Computed values

r2SCAN + SOC gives p-type conduction in TaMoN (space group No. 129) (remark: The undoped crystal's own electrons and holes change the coefficient by 10 μV/K or more up to 10²¹ per cm³ at 300 K, up to 10²¹ at 600 K and up to 10²¹ at 900 K, and the second set's often at heavier doping and lower temperature too. Those values hang on the overlap, and on giving electrons and holes the same relaxation time. r2SCAN can close a real gap. HSE06 gives these bands no gap) a maximum power factor per unit relaxation time (PF/τ) at room temperature of 0.13 ×10¹⁰ W/(m K² s), a maximum power factor per unit relaxation time (PF/τ) at 600 K of 1.1 ×10¹⁰ W/(m K² s) and a maximum power factor per unit relaxation time (PF/τ) at 900 K of 2.6 ×10¹⁰ W/(m K² s).
HSE06 + SOC predicts that p-type conduction in BiGeTe₃ (space group No. 162) has a maximum power factor per unit relaxation time (PF/τ) at room temperature of 6.6 ×10¹⁰ W/(m K² s), a maximum power factor per unit relaxation time (PF/τ) at 600 K of 20 ×10¹⁰ W/(m K² s) and a maximum power factor per unit relaxation time (PF/τ) at 900 K of 38 ×10¹⁰ W/(m K² s).
r2SCAN + SOC predicts that holes in Ba3P6O6N8 (space group P-3) has a maximum power factor per unit relaxation time (PF/τ) at room temperature of 9.0 ×10¹⁰ W/(m K² s), a maximum power factor per unit relaxation time (PF/τ) at 600 K of 16 ×10¹⁰ W/(m K² s) and a maximum power factor per unit relaxation time (PF/τ) at 900 K of 22 ×10¹⁰ W/(m K² s).
HSE06 + SOC gives p-type conduction in Ba₅OSe₄ (space group No. 79) a largest ratio of power factor to scattering time at room temperature with a thermopower of at least 100 μV/K in magnitude of 12 ×10¹⁰ W/(m K² s).
r2SCAN + SOC gives electrons in Nb3S5 (space group P1) (remark: The undoped crystal's own electrons and holes change the coefficient by 10 μV/K or more up to 10²¹ per cm³ at 300 K, up to 10²¹ at 600 K and up to 10²¹ at 900 K, and the second set's often at heavier doping and lower temperature too. Those values, of which some even have their sign reversed, hang on the overlap, and on giving electrons and holes the same relaxation time. r2SCAN can close a real gap. HSE06 gives these bands no gap) a maximum power factor per unit relaxation time (PF/τ) at room temperature of 2.0 ×10¹⁰ W/(m K² s) and a maximum power factor per unit relaxation time (PF/τ) at 600 K of 0.19 ×10¹⁰ W/(m K² s).
r2SCAN + SOC predicts that electron carriers in Se₂S (space group No. 4) has a maximum power factor per unit relaxation time (PF/τ) at room temperature of 24 ×10¹⁰ W/(m K² s), a maximum power factor per unit relaxation time (PF/τ) at 600 K of 52 ×10¹⁰ W/(m K² s) and a maximum power factor per unit relaxation time (PF/τ) at 900 K of 74 ×10¹⁰ W/(m K² s).
r2SCAN + SOC predicts that electron carriers in SrLaAuS₃ (space group No. 63) has a maximum power factor per unit relaxation time (PF/τ) at room temperature of 5.0 ×10¹⁰ W/(m K² s), a maximum power factor per unit relaxation time (PF/τ) at 600 K of 15 ×10¹⁰ W/(m K² s) and a maximum power factor per unit relaxation time (PF/τ) at 900 K of 27 ×10¹⁰ W/(m K² s).
HSE06 + SOC gives p-type conduction in ThAgPO (space group No. 129) a maximum power factor per unit relaxation time (PF/τ) at room temperature of 3.1 ×10¹⁰ W/(m K² s), a maximum power factor per unit relaxation time (PF/τ) at 600 K of 11 ×10¹⁰ W/(m K² s) and a maximum power factor per unit relaxation time (PF/τ) at 900 K of 21 ×10¹⁰ W/(m K² s).
r2SCAN + SOC gives p-type conduction in Sr-åkermanite (distrontium magnesium disilicate) (space group No. 113) a maximum power factor per unit relaxation time (PF/τ) at room temperature of 18 ×10¹⁰ W/(m K² s), a maximum power factor per unit relaxation time (PF/τ) at 600 K of 25 ×10¹⁰ W/(m K² s) and a maximum power factor per unit relaxation time (PF/τ) at 900 K of 25 ×10¹⁰ W/(m K² s).
HSE06 + SOC predicts that electron carriers in Bi₆SeO₁₂ (space group No. 148) has a maximum power factor per unit relaxation time (PF/τ) at room temperature of 11 ×10¹⁰ W/(m K² s), a maximum power factor per unit relaxation time (PF/τ) at 600 K of 20 ×10¹⁰ W/(m K² s) and a maximum power factor per unit relaxation time (PF/τ) at 900 K of 24 ×10¹⁰ W/(m K² s).
r2SCAN + SOC gives electron carriers in Ba₂NCl (space group No. 166) (remark: The undoped crystal's own electrons and holes change the coefficient by 10 μV/K or more up to 10¹⁸ per cm³ at 900 K, and the second set's often at heavier doping and lower temperature too. Those values hang on the gap, and on giving electrons and holes the same relaxation time. r2SCAN usually makes a gap too narrow. HSE06 gives these bands a gap of 1.88 eV) a maximum power factor per unit relaxation time (PF/τ) at room temperature of 11 ×10¹⁰ W/(m K² s), a maximum power factor per unit relaxation time (PF/τ) at 600 K of 31 ×10¹⁰ W/(m K² s) and a maximum power factor per unit relaxation time (PF/τ) at 900 K of 56 ×10¹⁰ W/(m K² s).
HSE06 + SOC predicts that electron carriers in phosphoric anhydride (P₂O₅) (space group No. 43) has a maximum power factor per unit relaxation time (PF/τ) at room temperature of 3.1 ×10¹⁰ W/(m K² s), a maximum power factor per unit relaxation time (PF/τ) at 600 K of 8.6 ×10¹⁰ W/(m K² s) and a maximum power factor per unit relaxation time (PF/τ) at 900 K of 16 ×10¹⁰ W/(m K² s).